DFT results

* InGaN2 [R-3m]: PET-OMAD-S+D3(BJ) (machine-learned potential) cell volume V (hexagonal axes) 129.2 Å³, number of formula units Z 3, volume per atom 10.77 Å³